DFT results

r2SCAN+rVV10 gives ML ZrS3 in contact with NbSe2 a unrelaxed work of separation of 0.282 J/m², a spacing of 3.35 Å, a work function of the contact of 5.78 eV and a change of vacuum level on adding the sheet of -0.118 eV. HISS gives ZnCo2Ga in Fm-3m a lowest optical phonon at the zone centre (negative if imaginary) of 231.3 cm⁻¹. HSE06 predicts that Na2YScSe3S in Pm has a volume of 23.6 Å³/atom. r2SCAN+rVV10 predicts that Sm2TbIn3Te6 in C2/m has an energy of formation of -1.15 eV/atom. r2SCAN predicts that antifluorite Na2Se in Fm-3m has a mean static permittivity of 6.3, a mean polar phonon of 28 meV and a mean phonon of 18 meV. r2SCAN predicts that Li at the Zn position adjacent to a missing Se atom (LiZn–VSe) in cubic ZnSe has a metastable transition level above valence band (+1/0) of 1.75 eV and a metastable transition level above valence band (0/-1) of 0.86 eV. r2SCAN predicts that the (010) face of Y2NiIn2Sn4 in Cmmm (remark: on the Y side of (010), nearest to Sn and Y) has a barrier to splitting adsorbed H2O in r2SCAN of 0.72 eV and a transition-state energy for splitting H2O in r2SCAN of -0.153 eV. r2SCAN predicts that CoNi7 in Fm-3m (remark: doubtful) has a density of states within about 0.2 eV of the Fermi level of 1.041 states/eV per atom. r2SCAN+rVV10 with HSE06 band edges predicts that a native Sb interstitial (Sb_{i}) in zinc-blende GaSb (in the growth that favours it most) has a formation energy with Fermi level at valence band top (charge +1) of 3.32 eV, a formation energy with Fermi level at valence band top (charge 0) of 3.46 eV, a formation energy with Fermi level at valence band top (charge -1) of 4.17 eV, a formation energy with Fermi level at valence band top (charge -2) of 5.35 eV and a formation energy with Fermi level at valence band top (charge -3) of 6.51 eV. AM05 predicts that Sb3AlAs4 in P3m1 (remark: doubtful: the gap is so narrow that the bands may be crossed or inverted) has a computed smallest direct gap of 0.210 eV. r2SCAN gives LaYPtAu in Amm2 an electrons per atom (filled shells, La 5d) of 2.3, a band centre from the Fermi level (filled shells, La 5d) of -2.67 eV, an electrons per atom (filled shells, La 4f) of 0.2, a band centre from the Fermi level (filled shells, La 4f) of -2.42 eV, an electrons per atom (filled shells, Y 4d) of 1.9 and a band centre from the Fermi level (filled shells, Y 4d) of -2.35 eV. r2SCAN+rVV10 gives Fr2KNbTe4 in I-42m a distance to the next valence band of 0.00 eV. r2SCAN predicts that Nb2BC in Cmcm has an interband ε2 (3 eV) of 18 and an interband ε2 (5 eV) of 12. HSE06+D3(BJ) gives C2N2O6S2 in C2/c (at 3 GPa) (remark: without LO-TO splitting) a top optical phonon of 1796 cm-1. r2SCAN predicts that Sc6Pd5Al in Cmmm has a wavelength (dip in reflectance) of 420 nm and a reflectance (dip in reflectance) of 29 %. r2SCAN gives Rh5Ga4Al in P4/mmm a shear modulus of 83.9 GPa, a Young's modulus of 222 GPa, a Poisson ratio of 0.32, a density of 10.1 g/cm³, a hydrostatic bulk modulus of 212 GPa and a universal anisotropy index of 0.03. HSE06 predicts that RbGdCdSe3 in Cmcm has a computed band gap of 2.97 eV. r2SCAN with HSE06 band edges gives interstitial Zn in ceria (CeO2) in Fm-3m (remark: further charges may be stable) a zero phonon line (hole capture at charge +1) of 3.08 eV, a relaxation energy (hole capture at charge +1) of 0.37 eV, a mean phonon energy (hole capture at charge +1) of 65 meV, a lower bound on the Huang Rhys factor (hole capture at charge +1) of 5.6, a classical barrier to nonradiative capture (hole capture at charge +1) of 5.02 eV and an emission peak if radiative (hole capture at charge +1) of 2.71 eV. HSE06 predicts that Ca2PtO4 in Pbam has a lowest optical phonon at the zone centre (negative if imaginary) of 97.98 cm⁻¹. r2SCAN gives Ta14VW in Cmmm a states at the Fermi level per eV per atom of its element (Ta 5d) of 0.90, a states at the Fermi level per eV per atom of its element (V 3d) of 1.03 and a states at the Fermi level per eV per atom of its element (W 5d) of 0.52. SevenNet-l3i5 (machine-learned potential) gives Ir5Cu in P4/mmm a volume of 14.0 Å³/atom. r2SCAN+rVV10 predicts that In2USnCl8 in P-1 has a field gradient Vzz (In) of -6.78 ×10²¹ V/m², a field gradient's asymmetry (In) of 0.60, a quadrupole coupling size (In) of 127 MHz, a highest NQR line (In) of 20.5 MHz, a field gradient Vzz (Sn) of -7.48 ×10²¹ V/m² and a field gradient's asymmetry (Sn) of 0.59. r2SCAN predicts that HfCuAl2 in P4/mmm has a shear modulus of 82.4 GPa, a Young's modulus of 202 GPa, a Poisson ratio of 0.23, a density of 7.76 g/cm³, a hydrostatic bulk modulus of 124 GPa and a universal anisotropy index of 0.23. PET-OMat-S (machine-learned potential) gives ZrAuAgZn in Imm2 a highest zone-centre vibration of the computed cell of 187.4 cm⁻¹. r2SCAN+rVV10 gives Rb2Li2TiSe4 in P4_2/mcm a mean Bader basin volume (Rb) of 29.2 Å³, a mean Bader basin volume (Li) of 3.7 Å³, a mean Bader basin volume (Ti) of 10.8 Å³ and a mean Bader basin volume (Se) of 43.2 Å³. r2SCAN with HSE06 band edges gives a Li interstitial (Li_{i}) in PdSe in P4_2/mbc (in the growth that favours it most) a formation energy with Fermi level at valence band top (charge +1) of -0.26 eV and a formation energy with Fermi level at valence band top (charge 0) of 0.65 eV. r2SCAN shifted to the HSE06 gap predicts that CaC2O2N2 in R3c has a refractive index at long wavelengths of 1.82, an electronic permittivity of 3.33, a refractive index at 589 nm of 1.86, a birefringence at long wavelengths of 0.352, a birefringence at 589 nm of 0.380 and a Abbe number of 35. r2SCAN gives Y2Rh3PdIn2 in P3m1 a shear modulus of 39.5 GPa, a Young's modulus of 107 GPa, a Poisson ratio of 0.35, a density of 8.74 g/cm³, a hydrostatic bulk modulus of 119 GPa and a universal anisotropy index of 0.10. r2SCAN predicts that BaMg2O3 in Immm (at 600 K) has a lattice thermal conductivity of 4.8 W/(m K), an isotopically pure lattice thermal conductivity of 4.9 W/(m K), a lattice thermal conductivity in 100 nm grains of 3.9 W/(m K), a lattice thermal diffusivity of 1.6 mm²/s, an isochoric heat capacity of 2.95 MJ/(m³ K) and a heat capacity weighted anharmonic linewidth percent of frequency of 4.2. r2SCAN+rVV10 predicts that K7Fe4Te8 in Cc has a magnetisation of 0.13 T. r2SCAN predicts that LaY2Pt4 in Immm has a permittivity at 633 nm (ε1) of 8.2 and a permittivity at 633 nm (ε2) of 14. r2SCAN predicts that Fr2RbAsF6 in Fm-3m has an energy above hull of 34 meV/atom, a density of 5.58 g/cm³ and a formation energy with spin-orbit coupling of -2.644 eV/atom.